Calculated properties

| crystal | space group | system | functional | work function [eV] |
|---|---|---|---|---|
| Co6Zr2B (110) surface | No. 225 | 2 Co termination above Zr2Co2B | r2SCAN meta-GGA | 4.4 |
| Zr4TaAl3 | I4/mcm | (301) surface | r2SCAN meta-GGA | 3.8 |
| tantalum monoxide (TaO) | No. 12 | (100) face | r2SCAN meta-GGA | 3.5 |
| Co3TbB2 (0001) surface | No. 191 | TbB2 termination above 3 Co | r2SCAN meta-GGA | 2.9 |
| Y3SiH4 (102) surface | No. 123 | - | r2SCAN meta-GGA | 3.2 |
| GaIr2Ta | - | (100) film, t_film ≈ 8 Å, surface ∥ parent {110}_tet, In replacing the outermost Ga | DFT-LDA | 4.6 |
| BaPt3Au2 | P6/mmm | (0001) surface, ending in BaAu2 over 3 Pt | r2SCAN meta-GGA | 4.1 |
| In2BaGe6As2 (0001) surface | No. 164 | - | r2SCAN meta-GGA | 1.4 |
| GaAuSr4 (110) surface | No. 123 | t_film = 10.9 Å | r2SCAN meta-GGA | 2.6 |
| Sn5Ba3 (001) surface | No. 63 | Sn termination above BaSn3 | r2SCAN meta-GGA | 4.0 |
| Fe3V2Ge2 (01-12) surface | No. 160 | 2 V termination above 2 Fe | r2SCAN meta-GGA | 3.8 |
| In2BiS4 (110) surface | No. 74 | a half-occupied layer of S termination above In | r2SCAN+rVV10 | 4.2 |